Computed values

compound, symmetry, theory, electron density-of-states effective mass [m_e], effective density of states at the conduction band edge at 300 K [cm^-3], energy difference between the first and second conduction bands [eV], effective mass (holes) [m_e], effective hole mass for density of states calculations [m_e], 300 K effective density of valence-band states N_V [cm^-3]
BaCu₂Te₂, "Fddd, no. 70", r²SCAN+rVV10, 1.1, 2.9e+19, 0.00, 0.46, 0.69, 1.4e+19
CaMgS2, R-3m, r2SCAN, 1.1, 3e+19, 1.50, 0.78, 0.87, 2e+19